Computed values

MgCd2O3 (P3m1) by vdW-DF → unit cell volume (6 atoms) 96.53 Å³